## tetragonal Bi2Pt7YP2 [I4/mmm, tetragonal]
r2SCAN results
conventional cell volume (24 atoms): 469.7 Å³

## hexagonal AlNiYb [P-62m, hexagonal]
r2SCAN results
conventional cell volume (9 atoms): 157.5 Å³

## cubic Bi2Li6SC4O16 [Fd-3, cubic]
r2SCAN results
conventional cell volume (232 atoms): 2560 Å³

## monoclinic Au3Rb2CsSbAs [Cm, monoclinic]
PET-MAD-S 1.6 (machine-learned potential) results
conventional cell volume: 524.9 Å³
number of atoms in the cell: 16

## tetragonal Zn4S2SeTe [P-4m2, tetragonal]
AM05 results
conventional cell volume (8 atoms): 181.8 Å³

## monoclinic Ga6Cd3ZnLi2Ba3 [C2, monoclinic]
PET-OMAD-S (machine-learned potential) results
conventional cell volume: 700.4 Å³
number of formula units Z: 2

## rhombohedral Ga4InAs2P3 [R3m, rhombohedral]
MACE-MPA-0 (machine-learned potential) results
conventional cell volume (hexagonal axes, 30 atoms): 694.2 Å³

## tetragonal MnAg2GeSe4 [I-42m, tetragonal]
HSE06 results
conventional cell volume (16 atoms): 415.1 Å³